V4CrMn5 (P4/mmm) was studied in r²SCAN, where its E_f equals -0.18 eV per atom. Within r2SCAN shifted to the HSE06 gap + SOC, CsRbMgPb (P2₁/m, #11) is found to have a calculated onset–gap separation (E_onset − E_gap) of 0.36 eV, a photon energy at which the direct absorption coefficient reaches 10 μm⁻¹ of 1.19 eV, a coefficient of direct absorption for 589 nm light of 56 per μm and an ideal solar cell efficiency for a 0.5 μm thick absorber with direct absorption only of 1.4 %. Within r2SCAN+U, Fe₂BP₃O₁₂ (P6₃/m, #176) is found to have a phonon contribution to the Helmholtz free energy (T = 50 K) of 100 meV/atom, a phonon contribution to the Helmholtz free energy (T = 100 K) of 99 meV/atom, a phonon contribution to the Helmholtz free energy (T = 200 K) of 93 meV/atom, a phonon contribution to the Helmholtz free energy (T = 298 K) of 81 meV/atom, a phonon contribution to the Helmholtz free energy (T = 600 K) of 13 meV/atom and a phonon contribution to the Helmholtz free energy (T = 1000 K) of -126 meV/atom. PbSn3O5 (P21) was studied in r²SCAN, where its bulk elastic modulus equals 42 GPa. Within r²SCAN, LuBiO₂ (R-3m, #166) is found to have a DOS(EF) (with SOC) of 0.13 per eV per atom. Within r2SCAN+rVV10, KAuZrTe₃ (P2₁/m, #11) is found to have an E_f of -0.92 eV per atom. Within SCAN+rVV10, Al2STe2 (Imm2) is found to have a mean atomic volume of 28.8 Å3/atom. Within r²SCAN, Sc₂Zn₃Al (P6₃/mmc, #194) is found to have a free-carrier plasma frequency of 3.76 eV, an rms band velocity at the Fermi level of 3.67 ×10⁵ m/s, a ρλ of 13.9 ×10⁻¹⁶ Ω m², a smallest principal plasma frequency of 3.09 eV, a maximum plasma energy ħω_p of 4.05 eV and a figure of merit ρλ along the optimal transport axis of 12.5 ×10⁻¹⁶ Ω m². Within r²SCAN, Eu3AuO6 (P-1) is found to have an effective density of states in the valence band at 300 K of 1.2e+20 cm⁻³, an energy separation to the next valence band of the same spin of 0.04 eV and an absolute VBM↑–VBM↓ separation of 0.68 eV. Within PBEsol, BaCuSn (P-6m2, #187) is found to have a DOS within ~0.2 eV of EF of 0.846 states/eV per atom, a mean Fermi speed of 3.627 10⁵ m/s, a G_Hill of 15.12 GPa, a VRH Young's modulus of 40.82 GPa, an elastic constant C11 of 72.60 GPa and an elastic constant C12 of 52.41 GPa. A thin (100)-oriented layer of ScMnSi (~8 Å thick, indexed on the ordered crystal's axes) was studied in PBEsol+DMFT, where its maximum PM-phase persistent d-shell moment equals 2.830 μB and its max. d-shell μ_inst equals 3.133 μB. Sn5S2SeTe2 (C2/m) was studied in PBEsol (remark: without LO-TO splitting), where its maximum zone-center phonon frequency (no LO-TO splitting) equals 177 cm-1.